Simulation summary

Ba1 Co2 Ge1 O6 (C2/m, #12)
functional: r²SCAN+U
ρ_calc: 5.41 g/cc
ΔE vs. competing phases: -7 meV per atom

La1 Rh6 Si4 (P-6m2, #187)
functional: DFT-r2SCAN
ρ_calc: 8.89 g/cc
ΔE vs. competing phases: -25 meV per atom
cohesion energy: 6.05 eV/atom
DOS at EF: 0.31 per eV per atom

B18 C3 Tm1 (C2/c, #15)
functional: DFT-r2SCAN
ρ_calc: 4.02 g/cc
ΔE vs. competing phases: -27 meV per atom

Au3Zn2Al (Cmmm)
functional: DFT-r2SCAN
ρ_calc: 13.2 g/cc

Se4 Sn1 Tb2 (P2/m, #10)
functional: DFT-HSE06
ρ_calc: 6.08 g/cc
ΔE vs. competing phases: 48 meV per atom

F4 La2 Se2 Sr1 (I4/mmm, #139)
functional: DFT-PBEsol
ρ_calc: 5.947 g/cc
average distance from each atom to its closest neighbor: 2.633 Å
a-axis lattice constant: 4.086 Å
length of lattice vector c: 20.05 Å
Se-site bond length averaged over the 9 nearest neighbours: 3.142 Å

B4 C1 Sc3 (Cm, #8)
functional: DFT-r2SCAN
ρ_calc: 3.73 g/cc
cohesion energy: 6.34 eV/atom
DOS at EF: 0.294 per eV per atom

ordered SrZr0.5Ti0.5B2O6 (R-3, #148)
functional: DFT-r2SCAN
ρ_calc: 3.88 g/cc
ΔE vs. competing phases: 13 meV per atom
cohesion energy: 6.75 eV/atom

C1 Cl2 N2 Sr2 (C2/m, #12)
functional: DFT-r2SCAN
ρ_calc: 3.20 g/cc
ΔE vs. competing phases: -38 meV per atom
cohesion energy: 5.16 eV/atom

C2H6ON2 (P21/c, #14)
functional: r²SCAN+rVV10
ρ_calc: 1.46 g/cc
ΔE vs. competing phases: 64 meV per atom
cohesion energy: 4.24 eV/atom

As1 S2 Te1 (P1, #1)
functional: r²SCAN+D4
ρ_calc: 3.68 g/cc
ΔE vs. competing phases: 52 meV per atom

As2S3 (P-3m1)
functional: r²SCAN+rVV10
ρ_calc: 3.98 g/cc
ΔE vs. competing phases: 102 meV per atom
cohesion energy: 3.14 eV/atom
observed: As2S3 (phase not stated): density 3.43 g/cm³ (300 K), cohesive energy 3.32 eV per atom (heats of formation)

Fe4 Ge3 Mn1 (Pm, #6)
functional: DFT-r2SCAN
ρ_calc: 7.88 g/cc
ΔE vs. competing phases: 84 meV per atom
cohesion energy: 4.20 eV/atom
DOS at EF: 0.40 per eV per atom

TeSeO4 (Ima2)
functional: DFT-r2SCAN
ρ_calc: 4.76 g/cc
ΔE vs. competing phases: -11 meV per atom
cohesion energy: 3.59 eV/atom
observed: TeSeO4 (Cc): density 4.927 g/cm³ (X-ray diffraction)

Al3 Au1 Y4 (Pmm2, #25)
functional: DFT-r2SCAN
ρ_calc: 5.351 g/cc
average distance from each atom to its closest neighbor: 2.910 Å
a-axis lattice constant: 3.890 Å
lattice parameter b: 4.426 Å
length of lattice vector c: 11.42 Å
Au-site bond length averaged over the 9 nearest neighbours: 3.017 Å

Ba1 N2 O2 Si2 (Pbcn, #60)
functional: DFT-r2SCAN
ρ_calc: 4.53 g/cc

amorphous Co70B25W5
functional: DFT-r2SCAN
remark: a learned potential made the glass
density d: 9.12 g/cc

Al1 La1 Ni1 (P-62m, #189)
functional: DFT-r2SCAN
ρ_calc: 6.20 g/cc
ΔE vs. competing phases: 39 meV per atom
cohesion energy: 4.55 eV/atom
DOS at EF: 0.78 per eV per atom

B1 Be1 Sc2 Se1 (P-6m2, #187)
functional: DFT-r2SCAN
ρ_calc: 4.16 g/cc
ΔE vs. competing phases: 69 meV per atom
cohesion energy: 5.13 eV/atom
DOS at EF: 0.51 per eV per atom

Ga2 Ru1 Y1 (Pnma, #62)
functional: DFT-PBEsol
ρ_calc: 7.55 g/cc
ΔE vs. competing phases: 22 meV per atom
DOS at EF: 0.45 per eV per atom

Al1 Co7 O12 (R-3, #148)
functional: DFT-r2SCAN
ρ_calc: 6.21 g/cc
ΔE vs. competing phases: 11 meV per atom
cohesion energy: 5.10 eV/atom

TbMgCo4 (F-43m)
functional: DFT-r2SCAN
ρ_calc: 8.06 g/cc
ΔE vs. competing phases: 24 meV per atom
DOS at EF: 1.08 per eV per atom

C1 Cs1 O3 Rb1 (C2/c, #15)
functional: DFT-r2SCAN
ρ_calc: 4.05 g/cc